Computed values

formula & symmetry & method & remark & result \\
\hline
La₄Mg₃Co & P4/mmm, no. 123 & r2SCAN & - & net magnetic moment 1.26 μB/formula unit \\
Cd2Zn2TeSe3 & C2 & r2SCAN & - & total magnetic moment per formula unit 0.00 μB \\
K₃Co₂BiO₆ & C2/m, no. 12 & AM05 & not the ground state & magnetic moment per formula unit 6.0 μB \\
TiFe₆Ge₆ & P6/mmm, no. 191 & PBE & other calculations of this phase find no net moment & net moment 11.20 μB/formula unit \\
Ba₂FePtO₆ & Fm3̄m, no. 225 & OFR2 & - & magnetic moment per formula unit 5.80 μB \\
Zr₂Be₂Hg & Cmmm, no. 65 & r2SCAN & - & magnetic moment 0.00 μB/formula unit \\
HfRuVSi₂ & I4̄m2, no. 119 & r2SCAN & another spin order may be lower & total magnetization 1.66 μB per formula unit \\
K₂HgSiO₄ & I4̄, no. 82 & r²SCANh & - & total magnetic moment 0.00 μB/formula unit \\